compound, symmetry, theory, remark, result
Ag2In2Te3Se, C2, r2SCAN+rVV10, -, unit cell volume (16 atoms) 510.4 Å³
CsCuTeS3, P213, r2SCAN+rVV10, -, unit cell volume 731.8 Å³; number of formula units Z 4
TaCuNi, P63/mmc, DFT-PBEsol, -, unit cell volume (6 atoms) 79.19 Å³
AuGaI4, I-4, r2SCAN+rVV10, -, unit cell volume (12 atoms) 445.6 Å³
Rb4CoGe2O7, P-1, PBE+U, -, unit cell volume 292.7 Å³; number of atoms in the cell 14; volume per atom 20.91 Å³
CeLaFe4, F-43m, PET-OMat-S (machine-learned potential), -, unit cell volume 400.3 Å³; number of formula units Z 4
Li2Al, Cmcm, DFT-PBEsol, -, unit cell volume 193.8 Å³; number of formula units Z 4
Rh4Ir2In3SbS4, P2, DFT-HSE06, -, unit cell volume 247.8 Å³; number of formula units Z 1
Cs3Ag3P2, R-3m, DFT-PBEsol, -, unit cell volume (hexagonal axes) 725.7 Å³; number of formula units Z 3
CoTi2WN5, C2/m, DFT-r2SCAN, -, unit cell volume (Z = 4) 366.1 Å³
CsAuO, Cmcm, DFT-PBEsol, -, unit cell volume (12 atoms) 356.7 Å³; volume per atom 29.73 Å³
MoWRh4Cu2, Cmmm, DFT-PBEsol, doubtful: it relaxed to a cell whose proportions differ from the given one's by over 8%, unit cell volume 214.9 Å³; number of formula units Z 2